Simulation summary

La2Au3In5 [Cmc21] by r2SCAN, harmonic → phonon entropy at 298 K calculated with r2SCAN 474 J/(mol K), highest Γ-point phonon frequency without LO-TO splitting (r2SCAN) 156 1/cm, frequency of the most unstable phonon mode from r2SCAN (negative, or 0 if all modes are stable) 0 1/cm, minimum optical phonon frequency at q = 0 (r2SCAN, imaginary given as negative) 32 1/cm, avg. phonon freq. (DFT, r2SCAN) 94 1/cm, zero-point energy (ZPE) calculated with r2SCAN 17.5 meV per atom